Computed values

When orthorhombic LaReBeB₃ [Pbam] is calculated with DFT-r2SCAN, the unit-cell volume (Z = 4) is 288.5 Å³.